Simulation summary

Task: estimate the PET-OMat-S (machine-learned potential) result for InPSnS (R3m).
Answer: elastic tensor component C44 20.03 GPa, Poisson's ratio νH in the Hill approximation 0.321, longitudinal sound velocity vl (polycrystalline) 3.301 km/s, transverse sound velocity vt of the polycrystalline aggregate 1.695 km/s and Debye temperature (elastic) 188.0 K

Task: estimate the PBEsol result for a neutral Cs vacancy (site 2 of 2) in Cs3As2Cl9 (P-3m1) (28-atom cell, from the pure elements).
Answer: ΔEf 4.6 eV

Task: estimate the r2SCAN result for Rb3In(IO3)6 (P-1).
Answer: electron m* at 9° relative to [111] 0.59 mₑ, electron m* at 15° relative to [10−1] 0.80 mₑ and electron m* at 2° relative to [1−10] 2.0 mₑ

Q: What does r2SCAN with HSE06 band edges give for the point defect Ni_Zn in BeZnSi2P4 (I-4)?
A: The ZPL position for hole capture by a center of charge -1 is 1.19 eV, the relaxation energy E_rel (hole capture, initial charge -1) is 0.13 eV, the average phonon energy for hole capture in charge state -1 is 39 meV, the lower bound on the HR factor for hole capture at charge -1 is 3.2, the classical barrier ΔEb for non-radiative hole capture in the -1 charge state is 2.27 eV and the photoluminescence peak energy for radiative recombination of a valence-band hole with the defect in charge state -1 is 1.07 eV.

Q: What does PBEsol+DMFT give for Na2CaMnP2O8 (P-3m1)?
A: The largest long-lived d-shell local moment in the paramagnetic state is 4.844 μ_B and the instantaneous d-shell moment (maximum over sites) is 4.859 μ_B.

Q: What does r2SCAN+rVV10 give for AgNbO3 (Cmcm)?
A: The enthalpy of formation is -2.1 eV atom⁻¹.

Task: estimate the r2SCAN+rVV10 result for non-crystalline Hf0.89Al0.11O0.912N0.688 (remark: a learned potential made the glass; this method failed its lab check; its conductivities tend to be low).
Answer: Allen-Feldman thermal conductivity at 600 K 0.942 W/mK

Q: What does r2SCAN give for amorphous Si56N25C19 at 2.555 g/cm³ (remark: a learned potential made the glass)?
A: The dielectric constant κ (static) is 12.580.

Q: What does r2SCAN give for V6MnGa5 (Cmmm)?
A: The per-atom electron population of the occupied Ga(4p) states is 2.5 and the Ga 4p-band center vs. EF (occupied states) is -3.78 eV.

Task: estimate the optB88-vdW result for ZrTa5Mo6 (C2/m).
Answer: density of states within about 0.4 eV of the Fermi energy 0.898 states/eV per atom

Q: What does r2SCAN give for Sc2RhGa5 (I4/mmm)?
A: The average atomic basin volume of scandium from Bader analysis is 10.6 Å³, the average atomic basin volume of rhodium from Bader analysis is 20.8 Å³ and the average atomic basin volume of gallium from Bader analysis is 17.6 Å³.

Q: What does PBEsol give for PuCoC2 (Amm2)?
A: The lattice parameter along the a axis is 3.558 angstrom, the lattice constant b is 4.488 angstrom, the cell parameter along the c axis is 5.867 angstrom, the density ρ is 11.59 g/cm^3, the mean nearest-neighbor separation is 1.832 angstrom and the distance from plutonium to the closest atom in its first coordination shell is 2.611 angstrom.

Task: estimate the HSE06 result for Ag2SnSbS4 (Pmn2_1).
Answer: computed bandgap 0.0 eV

Task: estimate the HSE06 with spin–orbit coupling result for p-type carriers in Bi3InO6 (R-3).
Answer: Seebeck coefficient at 600 K and a carrier concentration of 1e+18 cm⁻³ 772 uV/K, Seebeck coefficient at 600 K and a carrier concentration of 1e+19 cm⁻³ 574 uV/K, Seebeck coefficient at 600 K and a carrier concentration of 1e+20 cm⁻³ 375 uV/K and Seebeck coefficient at 600 K and a carrier concentration of 1e+21 cm⁻³ 175 uV/K

Q: What does PBEsol give for Ba2SrCa (Cmm2)?
A: The computed bandgap is 0.0 eV.

Q: What does LDA give for the (010) facet of InAl2NAs2 (Cm) (3.7 Å thick film)?
A: The surface electron affinity is 4.1 eV.